{"formula": "Pt4S3Se5", "case": "Bi substituting for Pt (site 4 of 4) in a sheet, 8.33% Bi", "xc": "DFT-r2SCAN", "total spin moment m_s of the cell [μ_B]": 1, "maximum site-projected spin moment [μ_B]": 0.140}
{"formula": "rhombohedral LiO4V2", "sg": "R-3m", "xc": "r2SCAN+U", "real part of the relative permittivity at 633 nm": 1.7, "ε_2 at 633 nm": 0.88}
{"formula": "monoclinic C2H8MnN10", "sg": "P2_1", "xc": "r2SCAN+rVV10", "electron mass parallel to the b-axis [mₑ]": 1.9, "electron m* at 16° relative to [10−1] [mₑ]": 2.9, "m_n* at 23° to the bc-plane normal [mₑ]": 4.5}
{"formula": "GdP5", "sg": "P21/m", "xc": "DFT-r2SCAN", "mean Gd spin magnetic moment including the spin polarization it induces [μ_B]": 7}